Zr2CuZn3 [Pmm2] / r2SCAN meta-GGA / magnetic moment 0.34 μB/formula unit
Co2CuIn [P3m1] / DFT (PBEsol) (remark: another spin order may be lower) / magnetic moment 3.30 μB/formula unit
Rb4Y3PuTe8 [R-3m] / r²SCAN+rVV10 / magnetic moment 0.00 μB/formula unit
Lu2ThS4 [P2/m] / r2SCAN meta-GGA / magnetic moment 0.00 μB/formula unit
NiPtAgCuTi4 [Pmm2] / DFT (PBEsol) / magnetic moment 0.37 μB/formula unit
BaLaFeTiO6 [F-43m] / DFT (PBEsol) (remark: other calculations of this phase find no net moment) / magnetic moment 1.0 μB/formula unit
BaGaN [C2/m] / HSE06 hybrid DFT / magnetic moment 0.00 μB/formula unit
NaSr2OsTc2O9 [C2/m] / r2SCAN meta-GGA / magnetic moment 0.00 μB/formula unit
FeSb [Cmcm] / DFT (PBEsol) / magnetic moment 0.00 μB/formula unit
ilmenite TiFeO3 [R-3] / DFT (PBE) / magnetic moment 4.0 μB/formula unit
CaCoMnGe2 [I-4m2] / PBEsol+SOC / magnetic moment 2.37 μB/formula unit
LiMnPO4 [Pnma] / HSE06 hybrid DFT / magnetic moment 0.00 μB/formula unit
CoPdNi2N [P4/mmm] / DFT (PBEsol) / magnetic moment 2.87 μB/formula unit
Cs3Ta18W12Sn2Sb4 [C2/m] / r²SCAN+rVV10 / magnetic moment 0.00 μB/formula unit
Tl2MnGeCl6 [R-3] / HSE06 hybrid DFT (remark: not the ground state) / magnetic moment 5.0 μB/formula unit
Ga2Si2O7 [C2/c] / r2SCAN meta-GGA / magnetic moment 0.00 μB/formula unit
NaLi5B2N4 [Cmmm] / r2SCAN meta-GGA / magnetic moment 0.00 μB/formula unit
CdIn3GeN5 [P2_1] / r2SCAN meta-GGA / magnetic moment 0.00 μB/formula unit
TiNbFe4 [P63mc] / rSCAN (remark: doubtful; another spin order may be lower) / magnetic moment 6.01 μB/formula unit
MnRhCoZn [F-43m] / GAM (remark: other calculations of this phase find no net moment) / magnetic moment 5.25 μB/formula unit
YNi2C2 [Pm] / r2SCAN meta-GGA (remark: the magnetic order is undecided) / magnetic moment 0.61 μB/formula unit
D023 MnPd3 [I4/mmm] / r2SCAN meta-GGA / magnetic moment 0.00 μB/formula unit
CoHPO3·H2O [Pmn2_1] / r²SCAN+U+rVV10 / magnetic moment 0.00 μB/formula unit
MnSe2 [Pa-3] / r2SCAN meta-GGA (remark: not the ground state) / magnetic moment 2.98 μB/formula unit